C7H13ClN2O (P-1) / r2SCAN+rVV10 / ⟨V_Bader⟩(C): 9.1 Å3 / ⟨V_Bader⟩(H): 5.5 Å3 / ⟨V_Bader⟩(O): 15.1 Å3 / ⟨V_Bader⟩(N): 12.5 Å3 / ⟨V_Bader⟩(Cl): 35.2 Å3
hexagonal PrCdGa (No. 189) / r²SCAN / imaginary part of the interband dielectric function at 3 eV: 15 / imaginary part of the interband dielectric function at 5 eV: 7.8
tetragonal ZrCdAl2 (No. 123), in the ZrGaAl2 lattice / vdW-DF2 / Debye temperature ΘD from the average sound velocity: 422.5 K
monoclinic RbK3In2Br6 (No. 12) / r2SCAN+rVV10 / distance to the convex hull: 37 meV/atom / E_coh: 3.02 eV per atom / ρ: 3.50 g/cc